Simulation summary

DFT-r2SCAN predicts that Mg3In4Sn (space group C2/m) has a mean Mg Bader volume of 8.3 Å3, a mean In Bader volume of 34.8 Å3 and a mean Sn Bader volume of 37.5 Å3.